First-principles data

DFT-PBEsol predicts that Co6VGe6 in No. 191 has an energy of formation of -0.3 eV per atom.

r2SCAN+rVV10 shifted to the HSE06 gap predicts that C12H4F6 in No. 15 has an onset of direct absorption at 1 per μm of 4.86 eV, a computed onset above band gap of 0.04 eV, an onset of direct absorption at 10 per μm of 4.86 eV, a direct absorption at 589 nm of 0.00 per μm and an efficiency of an ideal solar cell 0.5 μm thick by direct absorption of 0.0 %.